| Crystal | Space group | Case | Theory | Remark | Result |
|---|---|---|---|---|---|
| B1 N3 Sr3 | P4/mmm, #123 | at 300 kelvin | DFT (r2SCAN) | - | lattice thermal conductivity (κ_l) along [100] 5.5 W/m-K; κ_L,b 5.5 W/m-K; lattice thermal conductivity along the c axis 3.3 W/m-K |
| GaPSeS3 | P1 | at 300 K | DFT (r2SCAN) | - | lattice thermal conductivity κ_L 5.7 W/m-K; lattice contribution to thermal conductivity in the isotopically pure limit 5.8 W/m-K; lattice thermal conductivity at a crystallite size of 100 nm 3.5 W/m-K; thermal diffusivity due to phonons 3.8 mm²/s; volumetric heat capacity at constant volume 1.50 MJ/(m³ K); heat-capacity-weighted anharmonic linewidth (% of frequency) 0.92 |
| Ca2LaInSe4 | P2/m | at 600 K | r²SCAN+rVV10 | These force constants put the top of the spectrum at 230 cm⁻¹, where frozen waves give 243, so the fit is doubtful | lattice thermal conductivity (κ_l) along [100] 1.0 W/m-K; κ_L,b 1.1 W/m-K; lattice thermal conductivity along the c axis 0.87 W/m-K |
| α′-Ga2S3 | Cc, #9 | at 300 kelvin | DFT (r2SCAN) | - | lattice thermal conductivity (κ_l) along [100] 9.5 W/m-K; κ_L,b 7.4 W/m-K; lattice thermal conductivity along the c axis 9.6 W/m-K |
| Zn3ScAlO6 | R3m | at 300 K | DFT (r2SCAN) | - | lattice thermal conductivity κ_L 22 W/m-K; lattice contribution to thermal conductivity in the isotopically pure limit 23 W/m-K; lattice thermal conductivity at a crystallite size of 100 nm 12 W/m-K; thermal diffusivity due to phonons 7.8 mm²/s; volumetric heat capacity at constant volume 2.80 MJ/(m³ K); heat-capacity-weighted anharmonic linewidth (% of frequency) 1.1 |
| hafnium fluoride (HfF4) | C2/c, #15 | at 300 kelvin | DFT (r2SCAN) | - | lattice thermal conductivity κ_L 2.7 W/m-K; lattice contribution to thermal conductivity in the isotopically pure limit 2.7 W/m-K; lattice thermal conductivity at a crystallite size of 100 nm 2.1 W/m-K; thermal diffusivity due to phonons 0.96 mm²/s; volumetric heat capacity at constant volume 2.85 MJ/(m³ K); heat-capacity-weighted anharmonic linewidth (% of frequency) 4.0 |
| anatase-type TaON | - | at 300 kelvin | DFT (r2SCAN) | - | lattice thermal conductivity (κ_l) along [100] 16 W/m-K; κ_L,b 16 W/m-K; lattice thermal conductivity along the c axis 6.7 W/m-K |
| Ce4 O4 S3 | Pbam, #55 | at 600 kelvin | DFT (r2SCAN) | - | lattice thermal conductivity (κ_l) along [100] 1.0 W/m-K; κ_L,b 0.81 W/m-K; lattice thermal conductivity along the c axis 1.4 W/m-K |
| barium magnesium arsenide (Ba2MgAs2) | Cmc21, #36 | at 600 kelvin | r²SCAN+rVV10 | - | lattice thermal conductivity (κ_l) along [100] 1.4 W/m-K; κ_L,b 0.75 W/m-K; lattice thermal conductivity along the c axis 1.0 W/m-K |
| potassium praseodymium sulfide (KPrS2) | R-3m, #166 | at 600 kelvin | r²SCAN+rVV10 | - | lattice thermal conductivity κ_L 2.1 W/m-K; lattice contribution to thermal conductivity in the isotopically pure limit 2.1 W/m-K; lattice thermal conductivity at a crystallite size of 100 nm 1.7 W/m-K; thermal diffusivity due to phonons 1.4 mm²/s; volumetric heat capacity at constant volume 1.46 MJ/(m³ K); heat-capacity-weighted anharmonic linewidth (% of frequency) 3.6 |
| HoN | Fm-3m | at 600 K | DFT (r2SCAN) | - | lattice thermal conductivity κ_L 9.4 W/m-K; lattice contribution to thermal conductivity in the isotopically pure limit 9.4 W/m-K; lattice thermal conductivity at a crystallite size of 100 nm 7.5 W/m-K; thermal diffusivity due to phonons 3.4 mm²/s; volumetric heat capacity at constant volume 2.77 MJ/(m³ K); heat-capacity-weighted anharmonic linewidth (% of frequency) 3.8 |
| ScGaO3 | R-3 | at 600 K | DFT (r2SCAN) | - | lattice thermal conductivity κ_L 5.4 W/m-K; lattice contribution to thermal conductivity in the isotopically pure limit 5.4 W/m-K; lattice thermal conductivity at a crystallite size of 100 nm 4.2 W/m-K; thermal diffusivity due to phonons 1.5 mm²/s; volumetric heat capacity at constant volume 3.61 MJ/(m³ K); heat-capacity-weighted anharmonic linewidth (% of frequency) 4.9 |
| Cl2 O7 Sm2 Ta2 | C2/m, #12 | at 300 kelvin | DFT (r2SCAN) | - | lattice thermal conductivity (κ_l) along [100] 4.0 W/m-K; κ_L,b 9.2 W/m-K; lattice thermal conductivity along the c axis 4.3 W/m-K |
| TiVO4 | Cm | at 600 K | r²SCAN+U | - | lattice thermal conductivity κ_L 6.1 W/m-K; lattice contribution to thermal conductivity in the isotopically pure limit 6.1 W/m-K; lattice thermal conductivity at a crystallite size of 100 nm 5.0 W/m-K; thermal diffusivity due to phonons 1.8 mm²/s; volumetric heat capacity at constant volume 3.35 MJ/(m³ K); heat-capacity-weighted anharmonic linewidth (% of frequency) 5.2 |
| As4 Ga2 Mg1 Si1 | I-42m, #121 | at 300 kelvin | DFT (r2SCAN) | - | lattice thermal conductivity (κ_l) along [100] 21 W/m-K; κ_L,b 21 W/m-K; lattice thermal conductivity along the c axis 21 W/m-K |
| Mg2 Na3 O16 P5 | P2/c, #13 | at 300 kelvin | DFT (r2SCAN) | - | lattice thermal conductivity κ_L 1.6 W/m-K; lattice contribution to thermal conductivity in the isotopically pure limit 1.6 W/m-K; lattice thermal conductivity at a crystallite size of 100 nm 1.5 W/m-K; thermal diffusivity due to phonons 0.76 mm²/s; volumetric heat capacity at constant volume 2.15 MJ/(m³ K); heat-capacity-weighted anharmonic linewidth (% of frequency) 3.4 |